Calculated properties

DFT (r2SCAN) predicts that CuGe₁₂Si₁₆P₃ (P1, no. 1) has a magnetic moment of 0.00 μB per formula unit.

DFT-PBEsol predicts that Ce₆Ga₂ON (Fm3̄m, no. 225) (remark: another spin order may be lower) has a total spin moment per formula unit of 3.33 μB.

rSCAN predicts that HfMn₂Sb₂ (I4/mmm, no. 139) (remark: another spin order may be lower) has a magnetic moment of 7.08 μB/formula unit.

r²SCAN-L predicts that BaSr₂RhO₅ (Immm, no. 71) has a total magnetic moment of 0.26 μB/formula unit.